Calculated properties

Zr5Te4 (space group I4/m), (001) surface, 3.8 Å film by r2SCAN+SOC → valence band maximum below the vacuum level 3.70 eV
BaLaAuTe2S(130) surface (space group Cmcm), Au-terminated, with S beneath, from the bulk band edges by r2SCAN+rVV10 → valence band maximum below the vacuum level 4.25 eV
wolframite-type InVO4(001) surface, O-terminated, with O beneath, from the bulk band edges by HSE06 → valence band maximum below the vacuum level 9.20 eV
Ag2HgGeS4(100) surface (space group Pna21) by r²SCAN → valence band maximum below the vacuum level 5.90 eV
C4H6DyFO6(001) surface (space group C2/m), terminated by 2 H, with O and 2 O beneath, from the bulk band edges by r2SCAN+rVV10 (remark: 4f levels left out) → valence band maximum below the vacuum level 6.95 eV
Li2MnTeO6(100) surface (space group C2), t_film = 9.5 Å by r²SCAN → valence band maximum below the vacuum level 6.80 eV
CuPt-ordered Ga2AsP(11-20) surface, Ga2AsP-terminated, with Ga2AsP beneath, from the bulk band edges by HSE06 → valence band maximum below the vacuum level 5.40 eV
Sr2YNbO6 (space group P21/c), (001) surface, ending in 2 O over YNb, from the bulk band edges by r²SCAN → valence band maximum below the vacuum level 5.90 eV
AgAsS(100) surface (space group Pnma) by r²SCAN → valence band maximum below the vacuum level 4.75 eV
SnPtO4 (space group Cmmm), (010) surface, 13.2 Å film by HSE06 → valence band maximum below the vacuum level 7.03 eV
Ba2Al2S5(100) surface (space group C2/c), S-terminated, with S and Ba beneath, from the bulk band edges by HSE06 → valence band maximum below the vacuum level 6.61 eV
CuP15(001) surface (space group P-1), P-terminated, with 2 P beneath, from the bulk band edges by r2SCAN+rVV10 → valence band maximum below the vacuum level 5.35 eV
BaPd2S4(001) surface (space group P21/m), terminated by a half-occupied layer of Ba2S2, with S beneath, from the bulk band edges by r²SCAN → valence band maximum below the vacuum level 3.86 eV
Bi6TeO12(14-50) surface (space group R-3), terminated by 2 Bi (out of Bi6TeO4), with 2 O, 2 O, Bi4TeO4 (out of Bi6TeO4) and 2 O beneath, from the bulk band edges by r²SCAN → valence band maximum below the vacuum level 5.21 eV
Cu2InO4(211) surface (space group I41/a), Cu-terminated, with O beneath, from the bulk band edges by HSE06 → valence band maximum below the vacuum level 6.62 eV
HfSSe, ultrathin sheet by LDA (remark: doubtful) → valence band maximum below the vacuum level 6.61 eV